Calculated properties

* InScAl$_3$N$_5$ (space group R3m): r2SCAN meta-GGA formation energy per atom -1.24 eV atom⁻¹
* Zn$_{16}$PO$_{15}$ (space group Cm): B3LYP formation energy per atom -1.50 eV atom⁻¹
* HfTiRh2Bi2 (space group Pm): r2SCAN meta-GGA formation energy per atom -0.66 eV atom⁻¹
* CaRhIn (space group Pnma): r2SCAN meta-GGA formation energy per atom -0.61 eV atom⁻¹
* Na$_3$LiCrSbO$_6$ (space group C2): r2SCAN+U formation energy per atom -2.09 eV atom⁻¹
* NpH3 (space group Cmc21): r2SCAN meta-GGA formation energy per atom -0.59 eV atom⁻¹
* InGa$_6$N$_5$As$_2$ (space group R3m): DFT (PBEsol) formation energy per atom -0.26 eV atom⁻¹
* Yb$_2$NiIrO$_6$ (space group C2/m): r2SCAN+U formation energy per atom -2.24 eV atom⁻¹
* MgSn$_2$ZnO$_4$ (space group Imm2): SevenNet-l3i5+D3(BJ) (machine-learned potential) formation energy per atom -1.51 eV atom⁻¹
* Ag$_3$Zn$_2$Ga$_6$ (space group R$\bar{3}$m): r2SCAN meta-GGA formation energy per atom 0.07 eV atom⁻¹
* Pd$_2$Pt$_2$NiCu$_3$ (space group P4/mmm), (2+2) SL: r2SCAN meta-GGA formation energy per atom -0.12 eV atom⁻¹
* SrCo$_2$V$_2$O$_8$ (space group I4$_1$cd): r2SCAN+U formation energy per atom -2.31 eV atom⁻¹
* CsIn$_5$(TeO$_3$)$_4$I$_4$Br$_4$ (space group P1): r2SCAN meta-GGA formation energy per atom -1.25 eV atom⁻¹
* ZnFe2GeN4 (space group Pc): r2SCAN meta-GGA formation energy per atom -0.22 eV atom⁻¹
* LuNiSi$_3$ (space group Cmmm): HSE06+D3 formation energy per atom -0.80 eV atom⁻¹
* LaGa6 (space group P4/nbm): r2SCAN meta-GGA formation energy per atom -0.41 eV atom⁻¹
* Mg$_4$As$_2$O$_9$ (space group P$\bar{3}$c1): r2SCAN meta-GGA formation energy per atom -2.27 eV atom⁻¹
* Cd$_2$PtAg (space group P4/mmm): DFT (PBEsol) formation energy per atom -0.19 eV atom⁻¹
* Mo2TiVSe8 (space group Pmm2): rVV10 formation energy per atom -0.65 eV atom⁻¹
* SrPd$_2$Ge$_2$ (space group I4/mmm): r2SCAN meta-GGA formation energy per atom -0.73 eV atom⁻¹
* TaW2Ru (space group F-43m): PET-OMat-S (machine-learned potential) formation energy per atom -0.04 eV atom⁻¹
* cerussite (PbCO$_3$): MACE-MPA-0 (a learned potential that was trained on PBE), at its own relaxed structure and not DFT's formation energy per atom -1.34 eV atom⁻¹; vs measured: formation enthalpy -699.2 kJ/mol (cerussite, 298.15 K)
* chalcopyrite CdSiAs2 (space group I-42d): HSEsol formation energy per atom -0.19 eV atom⁻¹; vs measured: formation enthalpy -74.5 kJ/mol
* CaNi2Fe(PO4)3 (space group Imma): r2SCAN+U formation energy per atom -2.36 eV atom⁻¹